Calculations on Y3Cu6Sn5 (space group Immm) with r2SCAN yield a convex hull distance ΔE_hull of 20 meV per atom, an atomisation energy per atom of 4.14 eV atom⁻¹, a DOS at the Fermi level of 0.26 per eV per atom, an unrenormalised electronic heat capacity coefficient of 8.5 mJ/(mol K²), a density of 7.64 g/cm^3 and a ΔEf with SOC of -0.426 eV atom⁻¹. Calculations on orthorhombic TaNi₆Zn₅ (space group Cmmm, orthorhombic) with r2SCAN yield a convex hull distance ΔE_hull of 35 meV per atom, an atomisation energy per atom of 3.84 eV atom⁻¹, a DOS at the Fermi level of 0.39 per eV per atom, an unrenormalised electronic heat capacity coefficient of 11.0 mJ/(mol K²), a density of 9.88 g/cm^3 and a ΔEf with SOC of -0.237 eV atom⁻¹. Calculations on rhombohedral Pt₅Sn (space group R32, rhombohedral) with r2SCAN yield a convex hull distance ΔE_hull of 69 meV per atom, an atomisation energy per atom of 5.47 eV atom⁻¹, a DOS at the Fermi level of 0.69 per eV per atom, an unrenormalised electronic heat capacity coefficient of 9.72 mJ/(mol K²), a density of 18.91 g/cm^3 and a ΔEf with SOC of -0.165 eV atom⁻¹. Calculations on orthorhombic TbCd₃ (space group Cmcm, orthorhombic) with r2SCAN yield a convex hull distance ΔE_hull of 0.0 meV per atom, a DOS at the Fermi level of 0.45 per eV per atom, an unrenormalised electronic heat capacity coefficient of 4.28 mJ/(mol K²) and a density of 8.84 g/cm^3. Calculations on tetragonal Ca₄LaMg₅ (space group P4/mmm, tetragonal) with r2SCAN yield a convex hull distance ΔE_hull of 20 meV per atom, an atomisation energy per atom of 2.17 eV atom⁻¹, a DOS at the Fermi level of 0.80 per eV per atom, an unrenormalised electronic heat capacity coefficient of 18.9 mJ/(mol K²) and a density of 2.22 g/cm^3. With r2SCAN, we obtain for Sr2Rh2Sn3 (space group C2/m) a convex hull distance ΔE_hull of 69 meV per atom, an atomisation energy per atom of 4.11 eV atom⁻¹, a DOS at the Fermi level of 0.47 per eV per atom, an unrenormalised electronic heat capacity coefficient of 7.77 mJ/(mol K²), a density of 7.13 g/cm^3 and a ΔEf with SOC of -0.641 eV atom⁻¹. With r2SCAN, we obtain for orthorhombic Ca₄Ga₃Sn (space group Pmm2, orthorhombic) a convex hull distance ΔE_hull of 45 meV per atom, an atomisation energy per atom of 3.12 eV atom⁻¹, a DOS at the Fermi level of 0.51 per eV per atom, an unrenormalised electronic heat capacity coefficient of 9.60 mJ/(mol K²), a density of 3.70 g/cm^3 and a ΔEf with SOC of -0.604 eV atom⁻¹. With r2SCAN, we obtain for tetragonal Nb₃Ru₂Au (space group P4/mmm, tetragonal) a convex hull distance ΔE_hull of 63 meV per atom, an atomisation energy per atom of 6.09 eV atom⁻¹, a DOS at the Fermi level of 0.77 per eV per atom, an unrenormalised electronic heat capacity coefficient of 10.86 mJ/(mol K²), a density of 11.37 g/cm^3 and a ΔEf with SOC of -0.217 eV atom⁻¹. Experimentally, FeNi (tetrataenite, P4/mmm) has a density of 8.28 g/cm³. With r2SCAN, we obtain for orthorhombic FeNi (space group Pnma, orthorhombic) a convex hull distance ΔE_hull of 52 meV per atom, an atomisation energy per atom of 4.71 eV atom⁻¹, a DOS at the Fermi level of 0.74 per eV per atom, an unrenormalised electronic heat capacity coefficient of 3.50 mJ/(mol K²) and a density of 8.44 g/cm^3. Calculations on rhombohedral Mg₄Zn₂Al (space group R3̄m, rhombohedral) with r2SCAN yield a convex hull distance ΔE_hull of 94 meV per atom, an atomisation energy per atom of 1.90 eV atom⁻¹, a DOS at the Fermi level of 0.37 per eV per atom, an unrenormalised electronic heat capacity coefficient of 6.02 mJ/(mol K²) and a density of 3.11 g/cm^3. With r2SCAN, we obtain for tetragonal ordered Hf₀.₅Ti₀.₅Ni₂Al (space group P4/mmm, tetragonal) a convex hull distance ΔE_hull of 10 meV per atom, an atomisation energy per atom of 5.24 eV atom⁻¹, a DOS at the Fermi level of 0.69 per eV per atom, an unrenormalised electronic heat capacity coefficient of 6.48 mJ/(mol K²), a density of 8.13 g/cm^3 and a ΔEf with SOC of -0.636 eV atom⁻¹. With r2SCAN, we obtain for hexagonal CaMgZn (space group P6̄2m, hexagonal) a convex hull distance ΔE_hull of 18 meV per atom, an atomisation energy per atom of 1.96 eV atom⁻¹, a DOS at the Fermi level of 0.70 per eV per atom, an unrenormalised electronic heat capacity coefficient of 4.95 mJ/(mol K²) and a density of 2.94 g/cm^3. With r2SCAN+rVV10, we obtain for monoclinic AgMo₆Te₆ (space group C2/m, monoclinic) a convex hull distance ΔE_hull of 0.0 meV per atom, an atomisation energy per atom of 4.41 eV atom⁻¹, a DOS at the Fermi level of 0.28 per eV per atom, an unrenormalised electronic heat capacity coefficient of 8.5 mJ/(mol K²), a density of 7.38 g/cm^3 and a ΔEf with SOC of -0.235 eV atom⁻¹. With r2SCAN, we obtain for orthorhombic BaFe₂Ga₃ (space group Cmcm, orthorhombic) a convex hull distance ΔE_hull of 111 meV per atom, an atomisation energy per atom of 3.57 eV atom⁻¹, a DOS at the Fermi level of 0.55 per eV per atom, an unrenormalised electronic heat capacity coefficient of 7.74 mJ/(mol K²) and a density of 6.65 g/cm^3. With r2SCAN, we obtain for monoclinic Ca₃AlSi₃ (space group C2/m, monoclinic) a convex hull distance ΔE_hull of 31 meV per atom, an atomisation energy per atom of 3.91 eV atom⁻¹, a DOS at the Fermi level of 0.26 per eV per atom, an unrenormalised electronic heat capacity coefficient of 4.20 mJ/(mol K²) and a density of 2.43 g/cm^3. With r2SCAN, we obtain for FeCoNiAl (space group F-43m) a convex hull distance ΔE_hull of 69 meV per atom, an atomisation energy per atom of 4.79 eV atom⁻¹, a DOS at the Fermi level of 0.46 per eV per atom, an unrenormalised electronic heat capacity coefficient of 4.36 mJ/(mol K²) and a density of 7.12 g/cm^3.